BaNi2Sb2 (No. 139) by r2SCAN => V_zz at the Ba nucleus -2.87 ×10²¹ V/m², EFG asymmetry parameter η at the Ba site 0.00, unsigned quadrupole coupling constant (QCC) of Ba 16.4 MHz, highest NQR transition frequency for Ba 8.19 MHz, V_zz at the Ni nucleus 0.42 ×10²¹ V/m², EFG asymmetry parameter η at the Ni site 0.00
HfPd3Al2 (No. 164) by r2SCAN => V_zz at the Hf nucleus -2.40 ×10²¹ V/m², EFG asymmetry parameter η at the Hf site 0.00, unsigned quadrupole coupling constant (QCC) of Hf 196 MHz, highest NQR transition frequency for Hf 42.0 MHz
GeP4 (No. 14) by r2SCAN => V_zz at the Ge nucleus 5.38 ×10²¹ V/m², EFG asymmetry parameter η at the Ge site 0.55, unsigned quadrupole coupling constant (QCC) of Ge 25.5 MHz, highest NQR transition frequency for Ge 4.14 MHz
Y2MgAu3Al4 (No. 115) by r2SCAN => V_zz at the Y nucleus 5.20 ×10²¹ V/m², EFG asymmetry parameter η at the Y site 0.35, V_zz at the Mg nucleus -0.81 ×10²¹ V/m², EFG asymmetry parameter η at the Mg site 0.00, unsigned quadrupole coupling constant (QCC) of Mg 3.92 MHz, highest NQR transition frequency for Mg 1.18 MHz
CdReO4I (No. 12) by r2SCAN => V_zz at the Cd nucleus 6.99 ×10²¹ V/m², EFG asymmetry parameter η at the Cd site 0.24, V_zz at the Re nucleus -2.44 ×10²¹ V/m², EFG asymmetry parameter η at the Re site 0.59, unsigned quadrupole coupling constant (QCC) of Re 115 MHz, highest NQR transition frequency for Re 32.4 MHz
WAlSi (No. 43) by r2SCAN => V_zz at the W nucleus -16.3 ×10²¹ V/m², EFG asymmetry parameter η at the W site 0.15, V_zz at the Al nucleus -2.30 ×10²¹ V/m², EFG asymmetry parameter η at the Al site 0.02, unsigned quadrupole coupling constant (QCC) of Al 8.14 MHz, highest NQR transition frequency for Al 2.44 MHz
Sr2YNi2GaO7 (No. 46) by r²SCAN+U => V_zz at the Ni nucleus 12.6 ×10²¹ V/m², EFG asymmetry parameter η at the Ni site 0.06, unsigned quadrupole coupling constant (QCC) of Ni 49.2 MHz, highest NQR transition frequency for Ni 24.6 MHz, V_zz at the Ga nucleus -8.19 ×10²¹ V/m², EFG asymmetry parameter η at the Ga site 0.30
K2LiBO3 (C2) by r2SCAN => V_zz at the Li nucleus 0.28 ×10²¹ V/m², EFG asymmetry parameter η at the Li site 0.32, unsigned quadrupole coupling constant (QCC) of Li 0.268 MHz, highest NQR transition frequency for Li 0.136 MHz, V_zz at the B nucleus 2.59 ×10²¹ V/m², EFG asymmetry parameter η at the B site 0.16
IrPdZnAl (No. 99) by r2SCAN => V_zz at the Pd nucleus -2.19 ×10²¹ V/m², EFG asymmetry parameter η at the Pd site 0.00, unsigned quadrupole coupling constant (QCC) of Pd 35.0 MHz, highest NQR transition frequency for Pd 10.5 MHz, V_zz at the Zn nucleus 0.54 ×10²¹ V/m², EFG asymmetry parameter η at the Zn site 0.00
TaNbNiP (No. 11) by r2SCAN => V_zz at the Ta nucleus -10.5 ×10²¹ V/m², EFG asymmetry parameter η at the Ta site 0.23, unsigned quadrupole coupling constant (QCC) of Ta 807 MHz, highest NQR transition frequency for Ta 172 MHz, V_zz at the Nb nucleus -1.53 ×10²¹ V/m², EFG asymmetry parameter η at the Nb site 0.83
CaAg2GaAl (Imm2) by r2SCAN => V_zz at the Ca nucleus 1.09 ×10²¹ V/m², EFG asymmetry parameter η at the Ca site 0.70, unsigned quadrupole coupling constant (QCC) of Ca 1.08 MHz, highest NQR transition frequency for Ca 0.219 MHz, V_zz at the Ga nucleus 0.77 ×10²¹ V/m², EFG asymmetry parameter η at the Ga site 0.82
MgNi2IrB (No. 123) by r2SCAN => V_zz at the Mg nucleus 1.28 ×10²¹ V/m², EFG asymmetry parameter η at the Mg site 0.00, unsigned quadrupole coupling constant (QCC) of Mg 6.14 MHz, highest NQR transition frequency for Mg 1.84 MHz, V_zz at the Ni nucleus 3.54 ×10²¹ V/m², EFG asymmetry parameter η at the Ni site 0.47
MgHf5Zn6 (No. 71) by r2SCAN => V_zz at the Mg nucleus -0.53 ×10²¹ V/m², EFG asymmetry parameter η at the Mg site 0.44, unsigned quadrupole coupling constant (QCC) of Mg 2.54 MHz, highest NQR transition frequency for Mg 0.735 MHz
K3YIn2O6 (No. 12) by r2SCAN => V_zz at the Y nucleus 8.92 ×10²¹ V/m², EFG asymmetry parameter η at the Y site 0.02, V_zz at the In nucleus 5.11 ×10²¹ V/m², EFG asymmetry parameter η at the In site 0.02, unsigned quadrupole coupling constant (QCC) of In 95.4 MHz, highest NQR transition frequency for In 15.9 MHz
Sr5OSe4 (No. 79) by r²SCAN+rVV10 => V_zz at the O nucleus -1.14 ×10²¹ V/m², EFG asymmetry parameter η at the O site 0.00, unsigned quadrupole coupling constant (QCC) of O 0.707 MHz, highest NQR transition frequency for O 0.212 MHz, V_zz at the Se nucleus -2.78 ×10²¹ V/m², EFG asymmetry parameter η at the Se site 0.18
CaCoOsO6 (No. 149) by r²SCAN+U => V_zz at the Ca nucleus -0.36 ×10²¹ V/m², EFG asymmetry parameter η at the Ca site 0.03, unsigned quadrupole coupling constant (QCC) of Ca 0.354 MHz, highest NQR transition frequency for Ca 0.076 MHz, V_zz at the Co nucleus 1.14 ×10²¹ V/m²
Ba8RhAu2In (No. 10) by r2SCAN => V_zz at the Rh nucleus -2.28 ×10²¹ V/m², V_zz at the In nucleus 11.0 ×10²¹ V/m², EFG asymmetry parameter η at the In site 0.88, unsigned quadrupole coupling constant (QCC) of In 205 MHz, highest NQR transition frequency for In 31.9 MHz
Rb2NiPt2Se4 (Fmmm) by r²SCAN+rVV10 => V_zz at the Rb nucleus -3.61 ×10²¹ V/m², EFG asymmetry parameter η at the Rb site 0.03, unsigned quadrupole coupling constant (QCC) of Rb 11.6 MHz, highest NQR transition frequency for Rb 5.82 MHz, V_zz at the Ni nucleus -12.8 ×10²¹ V/m², EFG asymmetry parameter η at the Ni site 0.30
MgPdTi6S12 (No. 12) by r2SCAN => V_zz at the Mg nucleus -0.65 ×10²¹ V/m², EFG asymmetry parameter η at the Mg site 0.21, unsigned quadrupole coupling constant (QCC) of Mg 3.11 MHz, highest NQR transition frequency for Mg 0.924 MHz
RuSnSb6 (No. 12) by r²SCAN+rVV10 => V_zz at the Ru nucleus -1.64 ×10²¹ V/m², EFG asymmetry parameter η at the Ru site 0.71, unsigned quadrupole coupling constant (QCC) of Ru 18.3 MHz, highest NQR transition frequency for Ru 5.08 MHz, V_zz at the Sn nucleus -3.38 ×10²¹ V/m², EFG asymmetry parameter η at the Sn site 0.97
Ti3Cr8Al (No. 160) by r2SCAN => V_zz at the Al nucleus -0.10 ×10²¹ V/m², EFG asymmetry parameter η at the Al site 0.00, unsigned quadrupole coupling constant (QCC) of Al 0.356 MHz, highest NQR transition frequency for Al 0.107 MHz
KInP2O7 (potassium indium diphosphate) (No. 14) by r2SCAN => V_zz at the K nucleus -1.36 ×10²¹ V/m², EFG asymmetry parameter η at the K site 0.57, unsigned quadrupole coupling constant (QCC) of K 1.98 MHz, highest NQR transition frequency for K 1.04 MHz, V_zz at the In nucleus -3.04 ×10²¹ V/m², EFG asymmetry parameter η at the In site 0.31
Pd3PtCu2 (No. 65) by r2SCAN => V_zz at the Cu nucleus 0.82 ×10²¹ V/m², EFG asymmetry parameter η at the Cu site 0.13, unsigned quadrupole coupling constant (QCC) of Cu 4.34 MHz, highest NQR transition frequency for Cu 2.18 MHz
Na5Cu3HAs4O16 (No. 2) by r²SCAN+U => V_zz at the H nucleus 0.51 ×10²¹ V/m², EFG asymmetry parameter η at the H site 0.30, unsigned quadrupole coupling constant (QCC) of H 0.035 MHz, highest NQR transition frequency for H 0.029 MHz
Sr8Rh3Ag2 (No. 65) by r2SCAN => V_zz at the Ag nucleus -0.32 ×10²¹ V/m², EFG asymmetry parameter η at the Ag site 0.28
Y3Co2Al7 (No. 166) by r2SCAN => V_zz at the Co nucleus -6.00 ×10²¹ V/m², EFG asymmetry parameter η at the Co site 0.34, unsigned quadrupole coupling constant (QCC) of Co 61.0 MHz, highest NQR transition frequency for Co 12.9 MHz
Ir2B (No. 43) by r2SCAN => V_zz at the B nucleus -0.52 ×10²¹ V/m², EFG asymmetry parameter η at the B site 0.60, unsigned quadrupole coupling constant (QCC) of B 0.506 MHz, highest NQR transition frequency for B 0.268 MHz
HfNbSn4 (No. 140) by r2SCAN => V_zz at the Hf nucleus -31.5 ×10²¹ V/m², EFG asymmetry parameter η at the Hf site 0.00, unsigned quadrupole coupling constant (QCC) of Hf 2567 MHz, highest NQR transition frequency for Hf 550 MHz, V_zz at the Nb nucleus -3.43 ×10²¹ V/m², EFG asymmetry parameter η at the Nb site 0.00
CsNdS2 (R-3m) by r²SCAN+rVV10 => V_zz at the Cs nucleus -15.1 ×10²¹ V/m², EFG asymmetry parameter η at the Cs site 0.00, unsigned quadrupole coupling constant (QCC) of Cs 1.25 MHz, highest NQR transition frequency for Cs 0.269 MHz, V_zz at the S nucleus -0.018 ×10²¹ V/m², EFG asymmetry parameter η at the S site 0.00
MgRhGa (No. 187) by r2SCAN => V_zz at the Ga nucleus 13.8 ×10²¹ V/m², EFG asymmetry parameter η at the Ga site 0.00, unsigned quadrupole coupling constant (QCC) of Ga 56.9 MHz, highest NQR transition frequency for Ga 28.5 MHz
GaRhF6 (No. 148) by r2SCAN => V_zz at the F nucleus 17.6 ×10²¹ V/m², EFG asymmetry parameter η at the F site 0.36
Ba2SnAs2 (No. 14) by r²SCAN+rVV10 => V_zz at the Sn nucleus 19.8 ×10²¹ V/m², EFG asymmetry parameter η at the Sn site 0.59